Calculated properties

Nb1 W2 (space group Fd-3m); DFT (r2SCAN); volume: 17 A^3/atom
B2 Ge1 Sn1 Zr4 (space group P-6m2); DFT (r2SCAN); D(E) averaged from about 0.2 eV below to about 0.2 eV above E_F: 0.289 states/eV per atom